DFT results

r2SCAN meta-GGA predicts that PZT 75/25 (I4mm) has a volume of the unit cell (40 atoms) of 568.4 Å³. r²SCAN+rVV10 gives delafossite copper scandium oxide (R-3m) a volume of the unit cell (hexagonal axes, Z = 3) of 151.2 Å³ and a volume per atom of 12.60 Å³. HISS predicts that Co2IrNiZr2 (C2/m) has a volume of the unit cell (12 atoms) of 170.7 Å³. DFT (PBEsol) gives AlGaIn3P5 (Pm) a volume of the unit cell of 465.6 Å³ and a number of atoms in the cell of 20.